DFT results

Within r2SCAN+rVV10 with HSE06 band edges, $\mathrm{V_{I}}$ in alpha-BeI$_2$ (space group Ibam, No. 72) (in equilibrium with the phases into which the crystal would decompose) is found to have a defect formation energy E^f for a mid-gap Fermi level of 2.00 eV.

$\mathrm{Se_{Al}}$ in chalcopyrite AlAgSe$_2$ (in the growth that favours it most) was studied in r2SCAN with HSE06 band edges, where its defect formation energy E^f for a mid-gap Fermi level equals 1.70 eV.

$\mathrm{Se_{Cd}}$ in Cd$_2$HgSe$_3$ (space group Cc, No. 9) (site 4a at 0.5 0.08 0.5, in the growth that favours it most) was studied in r2SCAN+rVV10 with HSE06 band edges (remark: further charges may be stable), where its defect formation energy E^f for a mid-gap Fermi level equals 1.51 eV.

Within r2SCAN+rVV10 with HSE06 band edges, N on Se's site in CsErZnSe3 (space group Cmcm) (site 4c at 0 0.95 0.25, in the growth that favours it most) (remark: further charges may be stable) is found to have a defect formation energy E^f for a mid-gap Fermi level of 1.17 eV.

C on P's site in BeCdGe2P4 (space group I-4) (in the growth that favours it most) was studied in r2SCAN with HSE06 band edges, where its defect formation energy E^f for a mid-gap Fermi level equals 2.04 eV.

$\mathrm{Sb_{In}}$ in AlInSb$_2$ (space group R3m, No. 160) (in the growth that favours it most) was studied in r2SCAN+rVV10 with HSE06 band edges, where its defect formation energy E^f for a mid-gap Fermi level equals 1.51 eV.

Interstitial Li in rock-salt YN (space group Fm-3m) (in the growth that favours it most) was studied in r2SCAN with HSE06 band edges, where its defect formation energy E^f for a mid-gap Fermi level equals 1.42 eV.

$\mathrm{F_{O}}$ in Mo$_3$BaO$_{10}$ (space group P2$_1$/c, No. 14) (site 4e at 0.43 0.64 0.92, in the growth that favours it most) was studied in r2SCAN with HSE06 band edges (remark: further charges may be stable), where its defect formation energy E^f for a mid-gap Fermi level equals -0.65 eV.

Within r2SCAN+rVV10 with HSE06 band edges, $\mathrm{Cd_{Hg}}$ in Cd$_3$HgSe$_4$ (space group Pmn2$_1$, No. 31) (in the growth that favours it most) is found to have a defect formation energy E^f for a mid-gap Fermi level of -0.09 eV.

$\mathrm{Al_{Ga}}$ in CuAu-ordered AlGaAs$_2$ (in the growth that favours it most) was studied in r2SCAN with HSE06 band edges, where its defect formation energy E^f for a mid-gap Fermi level equals -0.01 eV.

Within r2SCAN with HSE06 band edges, $\mathrm{Zr_{Ca}}$ in Zr$_2$CaTeO$_8$ (space group Cmmm, No. 65) (in the growth that favours it most) (remark: further charges may be stable) is found to have a defect formation energy E^f for a mid-gap Fermi level of 0.09 eV.

$\mathrm{K_{i}}$ in Ag$_4$K$_2$S$_3$ (space group C2/m, No. 12) (in the growth that favours it most) was studied in r2SCAN with HSE06 band edges, where its defect formation energy E^f for a mid-gap Fermi level equals 1.52 eV.